Computed values

4H-silicon carbide (P6₃mc, #186), lithium interstitial defect, in the growth environment that most promotes this defect
functional: r²SCAN with HSE06 band edges
energy of formation for net charge +1 with the electron chemical potential at the VBM: -0.14 eV
energy of formation for net charge 0 with the electron chemical potential at the VBM: 2.96 eV

magnesium cyanamide (P6₃/mmc, #194), dysprosium-for-magnesium substitution, in the growth environment that most promotes this defect
functional: r²SCAN with HSE06 band edges
remark: further charges may be stable
energy of formation for net charge +1 with the electron chemical potential at the VBM: -1.20 eV
energy of formation for net charge 0 with the electron chemical potential at the VBM: 2.63 eV
energy of formation for net charge -1 with the electron chemical potential at the VBM: 6.43 eV

AgMg₂AlSe₄ (I4̄2m, #121), magnesium antisite on the aluminum site, in the growth environment that most promotes this defect
functional: r²SCAN+rVV10 with HSE06 band edges
remark: further charges may be stable
energy of formation for net charge +1 with the electron chemical potential at the VBM: 2.03 eV
energy of formation for net charge 0 with the electron chemical potential at the VBM: 1.14 eV
energy of formation for net charge -1 with the electron chemical potential at the VBM: 1.90 eV

Ca4GeN4 (P21/c), Ge vacancy, in the growth that favours it most
functional: r²SCAN with HSE06 band edges
energy of formation for net charge -3 with the electron chemical potential at the VBM: 11.02 eV
energy of formation for net charge -4 with the electron chemical potential at the VBM: 13.51 eV

Ca₂P₂S₆ (P2₁/c, #14), chlorine-for-sulfur substitution, at (0.08, 0.19, 0.93), Wyckoff 4e, for the growth condition that minimizes the defect's E_f
functional: r²SCAN with HSE06 band edges
remark: further charges may be stable
energy of formation for net charge +1 with the electron chemical potential at the VBM: -0.51 eV
energy of formation for net charge 0 with the electron chemical potential at the VBM: 1.42 eV
energy of formation for net charge -1 with the electron chemical potential at the VBM: 3.66 eV

KAgHfTe2Se (P21/m), Se on Te's site, site 2e at 0.41 0.25 0.63, in the growth that favours it most
functional: r²SCAN+rVV10 with HSE06 band edges
energy of formation for net charge 0 with the electron chemical potential at the VBM: 0.00 eV

CuCdGaS₃ (Cm, #8), copper antisite on the gallium site, in the growth environment that most promotes this defect
functional: r²SCAN with HSE06 band edges
remark: further charges may be stable
energy of formation for net charge 0 with the electron chemical potential at the VBM: 0.50 eV
energy of formation for net charge -1 with the electron chemical potential at the VBM: 0.91 eV
energy of formation for net charge -2 with the electron chemical potential at the VBM: 2.07 eV

strontium yttrium oxide (Fd3̄m, #227), yttrium vacancy, in the growth environment that most promotes this defect
functional: r²SCAN with HSE06 band edges
energy of formation for net charge +1 with the electron chemical potential at the VBM: 5.06 eV
energy of formation for net charge 0 with the electron chemical potential at the VBM: 6.01 eV
energy of formation for net charge -2 with the electron chemical potential at the VBM: 8.13 eV
energy of formation for net charge -3 with the electron chemical potential at the VBM: 10.01 eV